Calculated properties

formula & symmetry & theory & result \\
\hline
Rb2U3MoO12 & No. 12 & r2SCAN+U & volume 18.2 Å^3/atom \\
Ca2LaTaO6 & No. 7 & r²SCAN & refractive index with the optical electric field at polar angle 20° from the z-axis and azimuthal angle 180° from the x-axis 2.003; refractive index nb (E ∥ b) 2.032; refractive index with the optical electric field at polar angle 70° from the z-axis and azimuthal angle 0° from the x-axis 2.044 \\